First-principles data

Cu₃(BO₃)₂ (tricopper diborate) (space group P6/m) | r2SCAN+U | cell volume V: 190.0 Å³ | number of atoms in the cell: 11 | volume per atom: 17.27 Å³
Bi₄Se₃ (space group R3̄m) | LAK | cell volume V (hexagonal axes, 21 atoms): 722.3 Å³ | volume per atom: 34.39 Å³
Sr₃AsP₂ (space group P6̄2m) | r2SCAN+rVV10 | cell volume V: 348.0 Å³ | number of formula units Z: 2
MoBaCl₆ (space group R3̄) | r2SCAN | cell volume V (hexagonal axes, Z = 3): 694.7 Å³
CuCrO₄ (cupric chromate) (space group Cmcm) | r2SCAN+U+rVV10 | cell volume V: 276.5 Å³ | number of atoms in the cell: 24 | volume per atom: 11.52 Å³
Ru2FeSi (space group Fm-3m) | PBEsol | cell volume V: 198.9 Å³ | number of atoms in the cell: 16
Sn₂Ir (space group Fm3̄m) | r2SCAN | cell volume V: 257.9 Å³ | number of atoms in the cell: 12
Mn8Sn2B3 (space group Pmmn) | r2SCAN | cell volume V (26 atoms): 334.6 Å³ | volume per atom: 12.87 Å³
ordered Ba₀.₅Sr₀.₅TiO₃ (space group P4mm) | PET-OMAD-S (machine-learned potential) | cell volume V: 122.4 Å³ | number of atoms in the cell: 10
double perovskite CoFeLa₂O₆ (space group R3̄) | PET-OMat-S+D3(BJ) (machine-learned potential) | cell volume V (hexagonal axes): 346.2 Å³ | number of formula units Z: 3
In₂Ga₂As₃Sb (space group Cmm2) | r2SCAN | cell volume V: 434.0 Å³ | number of formula units Z: 2
B2 InLa | r2SCAN+SOC | cell volume V (2 atoms): 61.87 Å³
ScHCl (space group R3̄m) | vdW-DF3-opt2 | cell volume V (hexagonal axes, Z = 6): 272.2 Å³ | volume per atom: 15.12 Å³
CrZnO₃ (space group R3̄) | r2SCAN+rVV10 | cell volume V (hexagonal axes, 30 atoms): 291.6 Å³ | volume per atom: 9.720 Å³
W₇Ta (space group Immm) | HSE06 | cell volume V: 256.7 Å³ | number of atoms in the cell: 16 | volume per atom: 16.04 Å³
AgLa₄Te₂Se (space group P2/m) | r2SCAN+rVV10 | cell volume V (Z = 1): 253.1 Å³ | volume per atom: 31.64 Å³
SnCa₂Te₃ (space group Immm) | HSE06 | cell volume V (12 atoms): 391.6 Å³
Ca2HfS4 (space group I4/mmm) | PBE0 | cell volume V: 340.1 Å³ | number of atoms in the cell: 14 | volume per atom: 24.29 Å³
chalcopyrite-type NaPN₂ | r2SCAN | cell volume V (Z = 4): 171.7 Å³
scheelite-type lead molybdenum oxide | r2SCAN | cell volume V (24 atoms): 359.0 Å³
Mg2NiSi (space group P63/mmc) | r2SCAN | cell volume V: 124.6 Å³ | number of formula units Z: 2
Cu4Mn5F18 (space group P1) | r2SCAN | cell volume V: 324.5 Å³ | number of formula units Z: 1
Mg2ScTaO6 (space group Pmm2) | LDA (remark: doubtful: it relaxed to a cell whose proportions differ from the given one's by over 8%) | cell volume V (10 atoms): 126.4 Å³ | volume per atom: 12.64 Å³
NbZrHf₂N₄ (space group P4mm) | PET-OMat-S (machine-learned potential) | cell volume V (8 atoms): 93.26 Å³ | volume per atom: 11.66 Å³
rutile-type zirconium(IV) oxide (space group P4₂/mnm) | SCAN+rVV10 | cell volume V (6 atoms): 76.71 Å³
MgCaCl₄ (space group C2/m) | PET-OMAD-S+D3(BJ) (machine-learned potential) | cell volume V (Z = 2): 279.7 Å³
SnCaLiN (space group I4mm) | r2SCAN | cell volume V: 139.4 Å³ | number of formula units Z: 2
In₄V₂Hf (space group I4/mmm) | PBEsol | cell volume V: 263.4 Å³ | number of formula units Z: 2
ZnCu₂Cl₄ (space group P4̄2m) | r2SCAN | cell volume V: 150.2 Å³ | number of atoms in the cell: 7 | volume per atom: 21.46 Å³
In₂SrP₂ (space group P6₃/mmc) | SCAN+rVV10 | cell volume V: 259.4 Å³ | number of atoms in the cell: 10
α-titanium | r2SCAN | cell volume V: 34.62 Å³ | number of atoms in the cell: 2
B₄As₃N (space group P4̄3m) | MACE-MPA-0+D3(BJ) (machine-learned potential) | cell volume V (Z = 1): 94.29 Å³